First-principles data

Compound & Space group & Functional & Result \\
\hline
Mg$_3$HgSe$_4$ & Pmn2$_1$, orthorhombic & HSE06 & clamped-ion dielectric permittivity ε(∞) 5.05; real part of the refractive index 2.25; optical birefringence 0.030; normal-incidence reflectivity from ε$_∞$ 0.148; electronic polarizability 29.4 Å³ per formula unit \\
SrYCuSeS$_2$ & Cmcm, orthorhombic & r2SCAN & clamped-ion dielectric permittivity ε(∞) 6.04; ε$_0$ − ε$_∞$ 8.34; real part of the refractive index 2.46; optical birefringence 0.207; normal-incidence reflectivity from ε$_∞$ 0.178; electronic polarizability 20.8 Å³ per formula unit \\
BaNd$_2$BeO$_5$ & P2$_1$/c, monoclinic & HSE06 & clamped-ion dielectric permittivity ε(∞) 4.11; real part of the refractive index 2.03; optical birefringence 0.030; normal-incidence reflectivity from ε$_∞$ 0.115; electronic polarizability 14.7 Å³ per formula unit \\
BiFe$_2$Cl$_8$ & C2/m, monoclinic & r2SCAN+U+rVV10 shifted to the HSE06 gap & clamped-ion dielectric permittivity ε(∞) 21.4; real part of the complex refractive index at 589 nm 1.94; optical birefringence (λ → ∞) 5.459; Δn(589 nm) 0.204; direct optical absorption onset E$_{onset}$ at 1 μm⁻¹ 0.22 eV; calculated absorption onset energy minus bandgap 0.02 eV \\